crystal & symmetry & method & result \\
\hline
Al$_{2}$RbKSi$_{2}$ & P4mm & DFT-LDA & unit cell volume 146.0 Å³; number of atoms in the cell 6 \\
V$_{2}$LaF$_{11}$ & I4/mcm & PBE+U & unit cell volume (Z = 4) 829.4 Å³ \\
TaNi3Pd3Al & Fmm2 & EAM (force field) & unit cell volume 898.2 Å³; number of atoms in the cell 64 \\
BiPbSbO$_{6}$ & P312 & AM05 & unit cell volume 139.8 Å³; number of formula units Z 1 \\
KN$_{3}$ & C2/m & r2SCAN meta-GGA & unit cell volume 133.7 Å³; number of atoms in the cell 8 \\
Mn2FeGe & P4/mmm & r2SCAN meta-GGA & unit cell volume 52.56 Å³; number of atoms in the cell 4 \\
Al$_{8}$Ni$_{9}$Si$_{8}$ & F$\bar{4}$3m & r2SCAN meta-GGA & unit cell volume (100 atoms) 1329 Å³ \\
V$_{4}$CrLi$_{3}$O$_{8}$ & C2/m & r²SCAN+U & unit cell volume (32 atoms) 292.5 Å³ \\
AuLi$_{2}$Br & Fm$\bar{3}$m & GGA-PBEsol & unit cell volume (Z = 4) 298.8 Å³ \\
HfAu2 & I4/mmm & HSE06 hybrid DFT & unit cell volume 110.3 Å³; number of atoms in the cell 6; volume per atom 18.38 Å³ \\
PtW & P4/mmm & r2SCAN meta-GGA & unit cell volume (Z = 1) 30.58 Å³ \\
Tc$_{2}$MnSrO$_{6}$ & Pmc2$_{1}$ & r²SCAN+U & unit cell volume 232.2 Å³; number of formula units Z 2 \\